DFT results

When Ba2YAlSe5 (P-1) is calculated with r2SCAN+rVV10, the energy separation between the two highest valence bands is 0.07 eV.

We ran DFT (r2SCAN) on Cu2HgSiSe2S2 (C2) and found that its energy separation between the two highest valence bands is 0.02 eV.

When Tl2Y2Te3S (P3m1) is calculated with r2SCAN+rVV10, the energy separation between the two highest valence bands is 0.43 eV.

We ran DFT (r2SCAN) on LiNbFeSn (F-43m) and found that its energy separation between the two highest valence bands is 0.00 eV.

When C11H11NO2 (P2_1/m) is calculated with r2SCAN+rVV10, the energy separation between the two highest valence bands is 0.33 eV.

We ran DFT (r2SCAN) on lead uranate (Pbcm) and found that its energy separation between the two highest valence bands is 0.56 eV.

We ran DFT (r2SCAN) on Fr2NbOF5 (I4mm) and found that its energy separation between the two highest valence bands is 0.00 eV.

We ran r2SCAN+rVV10 on RbKH2Br4 (I422) and found that its energy separation between the two highest valence bands is 0.00 eV.

When Na4AgCl5 (Immm) is calculated with DFT (r2SCAN), the energy separation between the two highest valence bands is 0.32 eV.

When NaGaSn2F8 (P-1) is calculated with DFT (r2SCAN), the energy separation between the two highest valence bands is 1.22 eV.

When La3AgSiSe7 (P6_3) is calculated with DFT (r2SCAN), the energy separation between the two highest valence bands is 0.00 eV.

We ran DFT (r2SCAN) on scandium aluminate perovskite and found that its energy separation between the two highest valence bands is 0.10 eV.